formula; functional; remark; valence offset (film less substrate) [eV]; conduction offset (film less substrate) [eV]
Fm-3m CaF2(110) on Cmcm InPO4(001); r²SCAN+rVV10 with HSE06 band edges; -; -3.33; 1.64
Si2N2O (010) covered by Se (10-10); r²SCAN+rVV10 with HSE06 band edges; -; 1.31; -3.76
AlInP2 (112) [zincblende (110)] covered by LaScO3 (100); r²SCAN+rVV10 with HSE06 band edges; -; -2.53; 1.12
Cu2ZnGeS4 (103) covered by Al2Ge2O7 (11-1); r²SCAN+rVV10 with HSE06 band edges; -; -3.11; 0.88
AlGaAs2 (112) [zincblende (110)] covered by AlInAs2 (112) [zincblende (110)], coincidence cell 2; r²SCAN+rVV10 with dielectric-dependent hybrid r²SCAN band edges; not checked against measurements; 0.13; -0.14
Gd2O3 (110) covered by Ba4As2O (001); r²SCAN+rVV10 with HSE06 band edges; 4f levels left out; 3.01; -1.25
CaCO3 (0001) covered by rhombohedral Ga2O3 (0001); r²SCAN+rVV10 with HSE06 band edges; -; -0.136; -2.63
WSe2 (0001) covered by CdGeAs2 (101); r²SCAN+rVV10 with HSE06 band edges; -; 0.358; -0.604
CuInS2 (110) covered by AlInP2 (100) [zincblende (110)]; r²SCAN+rVV10 with dielectric-dependent hybrid r²SCAN band edges; not checked against measurements; -0.08; 1.14
BaSnO3 (100) covered by Bi2Se3 (0001); r²SCAN+rVV10 with HSE06 band edges; -; 0.785; -1.58
Bi2O2Se (112) covered by CdP2 (100); r²SCAN+rVV10 with HSE06 band edges; -; 0.509; 1.68
CuBr (110) covered by ZnSiAs2 (110); r²SCAN+rVV10 with HSE06 band edges; this method missed its lab check; 0.51; 0.02
CaTiO3 (001) covered by CaF2 (110); r²SCAN+rVV10 with HSE06 band edges; -; -2.15; 3.42
PbBr2 (101) covered by RbTbSe2 (10-14); r²SCAN+rVV10 with HSE06 band edges; 4f levels left out; 1.48; 0.509
NaCl (100) covered by As2Te3 (100); r²SCAN+rVV10 with HSE06 band edges; -; 2.71; -3.31
ScF3 (100) covered by Cu3TaTe4 (100); r²SCAN+rVV10 with HSE06 band edges; -; 6.60; -0.564
MgO2H2 (0001) covered by MgB9N (0001); r²SCAN+rVV10 with HSE06 band edges; -; 2.97; -1.22
MoO3 (100) covered by K2Pt (111); r²SCAN+rVV10 with HSE06 band edges; -; 2.27; 0.90
SiB3 (110) covered by Ge (110); r²SCAN+rVV10 with HSE06 band edges; -; 1.14; -0.380
P-1 Bi4O7(010) on P63mc CdSe(11-20); r²SCAN+rVV10 with HSE06 band edges; -; -0.999; -0.365
Si (100) covered by NaHoS2 (10-14), coincidence cell 4; r²SCAN+rVV10 with HSE06 band edges; 4f levels left out; -2.18; -0.181
MgO (100) covered by CuGaO2 (01-12); r²SCAN+rVV10 with HSE06 band edges; -; 2.12; -2.13
Mg3P2 (110) covered by OsAl2 (101); r²SCAN+rVV10 with HSE06 band edges; -; 1.51; 0.31
ZrSiO4 (100) covered by CaF2 (111); r²SCAN+rVV10 with HSE06 band edges; -; -1.35; 1.65
SrO (100) covered by tetragonal ZrO2 (001), coincidence cell 2; r²SCAN+rVV10 with HSE06 band edges; -; -2.23; -1.31
Zn2SnO4 (100) [spinel (110)] covered by SrCN2 (11-20); r²SCAN+rVV10 with HSE06 band edges; -; 1.94; 3.53
MgTe (11-20) covered by SrZrN2 (10-14); r²SCAN+rVV10 with HSE06 band edges; -; 1.19; -0.77
MgF2 (110) covered by HfS3 (001); r²SCAN+rVV10 with HSE06 band edges; -; 4.71; -2.98
Pm-3m Sr3BiN(110) on F-43m ZnS(110); r²SCAN+rVV10 with HSE06 band edges; -; 2.54; -0.139
ZnSnAs2 (100) covered by cubic CuI (100), coincidence cell 3; HSE06 hybrid DFT; not checked against measurements; 0.20; 2.09
InP (110) covered by RbH (110), coincidence cell 2; r²SCAN+rVV10 with HSE06 band edges; -; -1.58; 0.944
P-3m1 Pr2O2Se(0001) on Fd-3m Si(111), fit 4; r²SCAN+rVV10 with HSE06 band edges; 4f levels left out; -1.13; 0.752